First-principles data

Crystal	Symmetry	System	Method	Remark	Result
BaGa₄O₇(101̄1)	P6₃/m, hexagonal	top layer O, then O and Ga, from the bulk band edges	HSE06 hybrid DFT	-	conduction band minimum below the vacuum level 2.64 eV
O3-NaScO₂	-	type: chalcopyrite	a second structure type	-	volume change on transformation to the chalcopyrite structure 30.9 %; calculated shift in the Kohn–Sham gap upon conversion to the chalcopyrite polymorph -0.22 eV
thulium sesquisulfide (Tm₂S₃)	R3̄c, rhombohedral	free carriers (electrons)	HSE06 hybrid DFT	-	S (600 K, doping 1e+18 cm⁻³) -751 μV K⁻¹; S (600 K, doping 1e+19 cm⁻³) -552 μV K⁻¹; S (600 K, doping 1e+20 cm⁻³) -354 μV K⁻¹; S (600 K, doping 1e+21 cm⁻³) -158 μV K⁻¹
InCr(BO₃)₂	R3̄, rhombohedral	at 600 K	r²SCAN+U	-	κL ∥ a (within one 100 nm grain) 6.9 W m-1 K-1; lattice thermal conductivity along the b axis within a single 100 nm grain 6.9 W m-1 K-1; c-axis lattice thermal conductivity of a single 100 nm grain 4.9 W m-1 K-1
Ti₂CoRhAs₂	Pm, monoclinic	-	r2SCAN meta-GGA	-	mean atomic volume 15.6 Å³/atom
InGa₂Al₃As₄Sb₂	Cm, monoclinic	-3% uniaxial strain along [100]	GGA-PBEsol	-	min. optical phonon freq. at Γ (imag. as negative) 36.79 cm-1
CdSnPAs	P1	Bi substituting for P, 1 in 10	HSE06 hybrid DFT	-	calculated maximum bandgap in the neighbourhood of the Fermi energy 0.619 eV; calculated energy gap between occupied and unoccupied states 0.619 eV
CrIrAl₂	Fm3̄m, cubic	-	r2SCAN meta-GGA	-	ε2 at 3 eV excluding the intraband (Drude) term 13; ε2 at 5 eV excluding the intraband (Drude) term 8.0
YWO₄	Cmmm, orthorhombic	-	r²SCAN+U	-	electron mass parallel to the a-axis 0.70 m_e; electron effective mass me* along the c direction 1.3 m_e
LiZn(100)/ThOTe(001) interface	-	-	r²SCAN+rVV10	this method failed a lab check: work of separation	work of separation per unit area 0.75 J m-2
cobalt hydroxychloride (Co₂(OH)₃Cl)	C2/m, monoclinic	(3 1 1̄) slab, top layer OHCl, then 2 Co, from the bulk band edges	r²SCAN+U	-	surface ionization energy 6.67 eV
ZnAl2Se4	Fd-3m	-	r2SCAN meta-GGA	-	formation energy from the elements -0.95 eV per atom
PbSeCl	C2/m	-	r²SCAN+rVV10 shifted to the HSE06 gap	-	n∞ 2.60; high-frequency dielectric constant 6.74; 589 nm refractive index 2.97; Δn(λ → ∞) 0.249; optical anisotropy Δn (589 nm) 0.405; energy at which direct absorption first reaches 1 per micrometre 1.78 eV
Sc₄C₂Se	Cmcm, orthorhombic	-	r2SCAN meta-GGA	-	zz component of the C electric-field-gradient tensor in its principal axis system 0.40 ×10²¹ V/m²; (Vxx − Vyy)/Vzz at the C site 0.09; zz component of the Se electric-field-gradient tensor in its principal axis system -8.12 ×10²¹ V/m²; (Vxx − Vyy)/Vzz at the Se site 0.24
La₂Ir₄BiSb₃	P4̄m2, tetragonal	-	r2SCAN meta-GGA	-	ωp 3.46 eV; Fermi-surface rms average of vF 4.26 ×10⁵ m/s; ρλ 18.6 ×10⁻¹⁶ Ω m²; ωp,min 2.71 eV; highest plasma frequency ωp in any direction 3.79 eV; resistivity–mean free path product along the best axis 15.9 ×10⁻¹⁶ Ω m²
NaBa₄Bi₃O₁₂	Im3̄m, cubic	-	r2SCAN meta-GGA	-	oxygen 2p occupation number per atom 5.1; centroid of the occupied O 2p PDOS (E_VBM = 0) -1.46 eV
InGa₄As₂Sb₃(1 0 0)	I4̄m2, tetragonal	4.3 Å film	HSE06 hybrid DFT	-	calculated lowest direct band-gap energy E_dir 1.136 eV
yttrium oxyselenide (Y₂O₂Se)	P3̄m1, trigonal	-	r2SCAN meta-GGA	-	min. optical phonon freq. at Γ (imag. as negative) 139.3 cm-1; lattice thermal conductivity at 300 K, averaged over x, y and z 15.23 W m-1 K-1; κph(300 K) perpendicular to the c axis 15.94 W m-1 K-1; lattice thermal conductivity in the c direction at 300 K 13.80 W m-1 K-1; Tr(κL)/3 at 300 K with zero isotopic mass variance 15.85 W m-1 K-1
Sr4AsBiO	I4mm	-	GGA-PBEsol	-	calculated band gap 1.02 eV
Mg₂IrSi	R3m, rhombohedral	-	r2SCAN meta-GGA	-	mass density 6.58 g/cm^3; E_coh per atom 4.33 eV per atom; density of states at the Fermi level 0.227 per eV per atom
MgHf₄Se₈	C2/m, monoclinic	-	r2SCAN meta-GGA	-	average Mg Bader charge 1.68 e; average Hf Bader charge 1.97 e; average Se Bader charge -1.20 e
CoIn₄Cu₅	P3m1, trigonal	-	PBEsol+DMFT	-	largest long-lived d-shell local moment in the paramagnetic state 1.557 μ_B; maximum instantaneous local moment of a d shell 1.824 μ_B
C₈H₆S₂	P2₁/c, monoclinic	-	r²SCAN+rVV10	-	calculated band gap 2.57 eV
Mg6MnGa2	P-62m	(10-10) surface, 6.9 Å film	r2SCAN meta-GGA	not the ground state	surface energy σ 0.77 J m-2